{"formula": "Cr2CAs", "sg": "R-3m, no. 166", "xc": "DFT-r2SCAN", "real part ε1 of the complex permittivity for 633 nm light": 5.4, "ε2 at 633 nm": 31}
{"formula": "CdMgTe2", "sg": "Pmc2_1, no. 26", "xc": "r2SCAN+D3(BJ)-ATM+SOC", "theoretical lowest direct band-gap energy E_dir [eV]": 1.809}